Simulation summary

* In2H2O2SeS in Pm: DFT (r2SCAN) unit cell volume 132.1 Å³, number of formula units Z 1, volume per atom 16.52 Å³
* Sn2MoS2Se4 in P3m1: rev-vdW-DF2 cell volume V 207.7 Å³, number of atoms in the cell 9
* CdCa4O5 in C2/m: DFT (r2SCAN) volume of the unit cell 274.4 Å³, number of formula units Z 2
* Cu in Fm-3m: EAM (force field) unit-cell volume (4 atoms) 47.24 Å³, volume per atom 11.81 Å³
* HfTiV2O8 in Imm2: DFT (LDA) cell volume 246.2 Å³, number of atoms in the cell 24
* CaB2O4 in C2: DFT (r2SCAN) unit cell volume 252.8 Å³, number of formula units Z 4
* Tl2InSbS4 in I-42m: PET-OMAD-S (machine-learned potential) unit cell volume (Z = 2) 430.2 Å³
* PbTiF6 in Fm-3m: DFT (r2SCAN) volume of the conventional unit cell (32 atoms) 646.7 Å³, volume per atom 20.21 Å³
* Cu3Au2Ge in Cmmm: DFT (r2SCAN) conventional cell volume 344.4 Å³, number of atoms in the cell 24
* CsHg4Bi3 in P4/mmm: DFT (PBE) unit cell volume 280.9 Å³, number of atoms in the cell 8
* PbPuF6 in R-3m: DFT (r2SCAN) cell volume V (hexagonal axes) 585.8 Å³, number of formula units Z 3, volume per atom 24.41 Å³
* ZnInGeAs3 in Cm: DFT (r2SCAN) conventional cell volume (12 atoms) 294.2 Å³
* GeSiSe4 in P21: r2SCAN+D4 cell volume V 330.6 Å³, number of formula units Z 2
* ZnAl2SnAs4 in I-42m: r2SCAN+SOC conventional cell volume 384.4 Å³, number of formula units Z 2
* Mo4AlSiN2 in P-6m2: DFT (PBEsol) cell volume V (8 atoms) 98.84 Å³
* HfZr2TiSi8 in Amm2: MACE-MPA-0 (machine-learned potential) volume of the conventional unit cell 383.7 Å³, number of formula units Z 2, volume per atom 15.99 Å³